Nb4MnRu3 (P4/mmm, #123) by r2SCAN => magnetic moment 0.0 μB per atom
K4CuNp3O12 (I4/mmm, #139) by r2SCAN => magnetic moment 0.1 μB per atom
layered perovskite Sr2RuO4 (I4/mmm) by r2SCAN (remark: the magnetic order is undecided) => magnetic moment 0.3 μB per atom
Magnéli phase V5O9 (P-1, #2) by r2SCAN+U => magnetic moment 0.5 μB per atom
BaCuPd2F8 (P-1) by r2SCAN => magnetic moment 0.0 μB per atom
La2Co15Ni2 (R-3m) by r2SCAN => magnetic moment 1.4 μB per atom
TiAg (Pmma, #51), under biaxial strain of +2.4% in the (010) plane by HSE03 => magnetic moment 0.8 μB per atom
RbSm3F10 (Fm-3m, #225) by r2SCAN (remark: 4f moments left out) => magnetic moment 0.0 μB per atom
RbBa2PuI8 (P2/m) by r2SCAN+U => magnetic moment 0.4 μB per atom
Ti6MoCo5 (Immm, #71) by mBEEF => magnetic moment 0.3 μB per atom
Mo3MnB4 (Pmm2, #25) by r2SCAN => magnetic moment 0.3 μB per atom
Rb3Tl2US6 (C2/m) by r2SCAN+rVV10 => magnetic moment 0.1 μB per atom
Mn2MoO6 (C2/c) by r2SCAN+U => magnetic moment 0.9 μB per atom
Cs2TlNiICl5 (I4/mmm) by r2SCAN+rVV10 => magnetic moment 0.0 μB per atom
PtCo4Ni3 (Pmm2, #25), +2% biaxial strain in (010), no Poisson relaxation by PBEsol => magnetic moment 1.2 μB per atom
MgAlB4 (Cmmm) by r2SCAN => magnetic moment 0.0 μB per atom